Simulation summary

CaMgIn2 [Fm-3m] was studied in SevenNet-0 (machine-learned potential), where its polycrystalline P-wave velocity equals 2.974 km/s, its aggregate shear-wave velocity VS equals 0.988 km/s and its Debye temperature derived from elastic moduli equals 112.9 K.

Within DFT (PBEsol), NaLiCu2S2 [Imm2] is found to have a polycrystalline P-wave velocity of 4.676 km/s, an aggregate shear-wave velocity VS of 2.393 km/s and a Debye temperature derived from elastic moduli of 315.8 K.

cubic V2MoCu [Fm-3m] was studied in PET-OMat-S (machine-learned potential), where its polycrystalline P-wave velocity equals 5.467 km/s, its aggregate shear-wave velocity VS equals 2.438 km/s and its Debye temperature derived from elastic moduli equals 342.1 K.

TaCu2In [Fm-3m] was studied in MACE-MPA-0 (machine-learned potential), where its polycrystalline P-wave velocity equals 4.499 km/s, its aggregate shear-wave velocity VS equals 2.133 km/s and its Debye temperature derived from elastic moduli equals 287.7 K.